First-principles data

γ-copper(I) iodide
functional: r2SCAN+rVV10
shear modulus: 15 GPa
Young's modulus: 42 GPa

MoRhIr6 [P-6m2]
functional: r²SCAN
shear modulus: 162 GPa
Young's modulus: 422 GPa
Poisson ratio: 0.30
density: 19.7 g/cm³
hydrostatic bulk modulus: 357 GPa
universal anisotropy index: 0.35

HfZr3N4 [R-3m]
functional: PBEsol
shear modulus: 162 GPa
Young's modulus: 406 GPa

RbDy2CuSe4 [Cmcm, #63]
functional: r2SCAN+rVV10
shear modulus: 29.7 GPa
Young's modulus: 75.0 GPa
Poisson ratio: 0.26
density: 6.37 g/cm³
hydrostatic bulk modulus: 52.8 GPa
universal anisotropy index: 0.42